## Sc4SbTeS3 [Cm]
DFT (PBEsol) results
unit cell volume (18 atoms): 394.8 Å³
volume per atom: 21.93 Å³

## potassium metavanadate [Pbcm, No. 57]
r2SCAN meta-GGA results
unit cell volume (Z = 4): 313.4 Å³
volume per atom: 15.67 Å³

## PbRh2TiO6 [C2/m, No. 12]
r2SCAN meta-GGA results
unit cell volume: 277.6 Å³
number of atoms in the cell: 20
volume per atom: 13.88 Å³

## NbAgIrCu [Pmmm, No. 47]
DFT (PBEsol) results
unit cell volume (4 atoms): 60.06 Å³
volume per atom: 15.02 Å³

## MgZn2Si3N6 [Cm]
PET-OMAD-S+D3(BJ) (machine-learned potential) results
unit cell volume: 248.7 Å³
number of atoms in the cell: 24

## Mo2Fe5SiB2 [P4/mbm, No. 127]
r2SCAN meta-GGA results
unit cell volume (Z = 2): 207.0 Å³

## NbTiMo4 [Cmmm, No. 65]
DFT (PBEsol) results
unit cell volume (Z = 2): 187.7 Å³

## Zr2PdNiCu2In2 [P-4m2, No. 115]
HSE06 hybrid DFT results
unit cell volume: 132.1 Å³
number of atoms in the cell: 8

## Nb4Co5Sb5 [I-4, No. 82]
r2SCAN meta-GGA results
unit cell volume (Z = 2): 509.0 Å³
volume per atom: 18.18 Å³

## Zr8CN2 [C2/m, No. 12]
r2SCAN meta-GGA results
unit cell volume (22 atoms): 396.2 Å³
volume per atom: 18.01 Å³

## TlHHfF6 [P1, No. 1]
DFT (PBEsol) results
remark: doubtful
unit cell volume: 163.8 Å³
number of atoms in the cell: 9

## Ca3AlAs3 [Pnma, No. 62]
r2SCAN meta-GGA results
unit cell volume: 688.5 Å³
number of formula units Z: 4